Calculated properties

Calculations on Sc2Ag8Zn (space group C2/m) with DFT-r2SCAN yield a wavelength of the reflectance dip of 460 nm and a reflectance at the dip of 47 %. With DFT-r2SCAN, we obtain for K2TlRh3F12 (space group R-3m) a zz component of the K electric-field-gradient tensor in its principal axis system of -1.69 ×10²¹ V/m², an EFG asymmetry parameter η at the K site of 0.00, a magnitude of the K quadrupole coupling constant of 2.46 MHz, a highest zero-field quadrupole resonance frequency of the K nuclei of 1.23 MHz, a zz component of the Tl electric-field-gradient tensor in its principal axis system of 9.30 ×10²¹ V/m² and an EFG asymmetry parameter η at the Tl site of 0.00. With DFT-r2SCAN, we obtain for La3Pd2Au (space group R-3c) a reflectivity for light of wavelength 450 nm of 41 %, a reflectivity for light of wavelength 550 nm of 54 %, a reflectivity for light of wavelength 633 nm of 65 % and a reflectivity for light of wavelength 650 nm of 65 %. With DFT-r2SCAN, we obtain for BaCuO2(O2) (space group P-1) a linear pressure coefficient of Eg of -27.5 meV/GPa, a computed ∂Eg/∂(ln V) of 1.23 eV, a computed direct band gap deformation potential ∂Eg,dir/∂ln V of 1.15 eV, a relative change in magnetic moment per unit volumetric strain, (dM/M)/(dV/V) of 0.99 and a bulk modulus of 44.8 GPa.